Q: What does r²SCAN give for orthorhombic Hf<sub>3</sub>NiSb<sub>7</sub> [Pnma]?
A: The net moment per formula unit is 0.00 μB.

Q: What does PBEsol give for trigonal ErAl<sub>2</sub>Si<sub>2</sub> [P-3m1] (remark: 4f moments left out)?
A: The net moment per formula unit is 0.00 μB.

Task: estimate the r²SCAN result for triclinic Sr<sub>3</sub>YFeN<sub>4</sub> [P-1].
Answer: net moment per formula unit 2.03 μB

Task: estimate the PBEsol+SOC result for tetragonal BaMnP [P4/nmm] (remark: other calculations of this phase find no net moment).
Answer: net moment per formula unit 1.50 μB

Q: What does HSEsol give for monoclinic iron phosphorus trisulfide [C2/m] (remark: not the ground state)?
A: The net moment per formula unit is 0.00 μB.

Q: What does r²SCAN give for orthorhombic ZrIrAs [Pnma]?
A: The net moment per formula unit is 0.00 μB.

Q: What does r2SCAN+rVV10 give for orthorhombic strontium iodide [Pbca]?
A: The net moment per formula unit is 0.00 μB.

Task: estimate the PBEsol result for ScFe4P2 [P42/mnm].
Answer: net moment per formula unit 2.42 μB